{"compound": "Cd5TeSe4", "space_group": "#156", "method": "HSE06+SOC", "thermopower S (undoped, T = 300 K) [μV/K]": -506, "thermopower S (undoped, T = 600 K) [μV/K]": -292, "thermopower S (undoped, T = 900 K) [μV/K]": -216}
{"compound": "aluminum oxide", "system": "diffusion of the Si_Al-V_Al complex, corundum, -2 charge state", "method": "r²SCAN", "remark": "this method missed its lab check", "migration energy barrier E_m within the (0 0 1) plane [eV]": 2.32}
{"compound": "In2TeS2", "space_group": "#109", "system": "neutral In vacancy, in the indium-rich limit", "method": "r2SCAN+rVV10", "formation enthalpy [eV]": 3.5}
{"compound": "KTiHF6", "space_group": "#1", "method": "r²SCAN", "absolute value of the nuclear quadrupole coupling constant of titanium [MHz]": 31.1, "highest NQR transition frequency for Ti [MHz]": 6.27, "zz component of the H electric-field-gradient tensor in its principal axis system [×10²¹ V/m²]": 1.25, "η_Q(H)": 0.07, "absolute value of the nuclear quadrupole coupling constant of hydrogen [MHz]": 0.087, "highest NQR transition frequency for H [MHz]": 0.066}
{"compound": "orthorhombic CaGe2O5", "system": "O self-interstitial, growth conditions most conducive to defect formation", "method": "r2SCAN with HSE06 band edges", "remark": "further charges may be stable", "formation energy with the Fermi level at midgap [eV]": 3.33}
{"compound": "TiNbCN", "space_group": "I-4m2", "method": "HSE03", "calculated bandgap [eV]": 0.0}
{"compound": "PtGaSi", "space_group": "#216", "method": "r²SCAN", "absorptive part of the interband relative permittivity at 0.5 eV": 27, "absorptive part of the interband relative permittivity at 0.75 eV": 16, "absorptive part of the interband relative permittivity at 1 eV": 13, "absorptive part of the interband relative permittivity at 1.25 eV": 12, "absorptive part of the interband relative permittivity at 1.5 eV": 11, "absorptive part of the interband relative permittivity at 2 eV": 8.0}
{"compound": "C6H22N4OS3Sn", "space_group": "#2", "method": "r2SCAN+rVV10", "calculated direct-gap volume deformation potential a_V [eV]": 0.05, "K [GPa]": 18.7}
{"compound": "Y2Cu7Al12", "space_group": "#147", "method": "r²SCAN", "zz component of the Y electric-field-gradient tensor in its principal axis system [×10²¹ V/m²]": -4.55, "η_Q(Y)": 0.00}
{"compound": "Sc2PAs", "space_group": "P4/mmm", "method": "v2-sregTM", "mean density of states in a window of roughly ±0.4 eV centred on E_F [states/eV per atom]": 0.125}
{"compound": "Li2CuTaS4", "space_group": "P-42m", "method": "HSE", "calculated direct gap E_g^dir [eV]": 3.66}
{"compound": "BaFeRuP2", "space_group": "#119", "method": "r²SCAN", "d(log moment)/d(log volume)": 1.98, "K [GPa]": 78.3}
{"compound": "Y8SiSe4S3", "space_group": "#166", "method": "r²SCAN", "absorptive part of the interband relative permittivity at 0.5 eV": 43, "absorptive part of the interband relative permittivity at 0.75 eV": 12, "absorptive part of the interband relative permittivity at 1 eV": 17, "absorptive part of the interband relative permittivity at 1.25 eV": 11, "absorptive part of the interband relative permittivity at 1.5 eV": 6.4, "absorptive part of the interband relative permittivity at 2 eV": 3.5}
{"compound": "Mg2AgInSe4", "space_group": "#121", "system": "P = 1 GPa", "method": "HSE", "calculated E_g (direct) [eV]": 2.251}
{"compound": "HfTiPd", "space_group": "#129", "method": "r²SCAN", "E_form [eV atom⁻¹]": -0.5}
{"compound": "(HBr)2(Se2Br2)", "space_group": "#1", "method": "r2SCAN+rVV10", "m*_h (∥ [1−10]) [m_e]": 0.43, "hole effective mass at 29° from the normal to the bc plane [m_e]": 1.8, "hole eff. mass (3° from ab-plane normal) [m_e]": 12}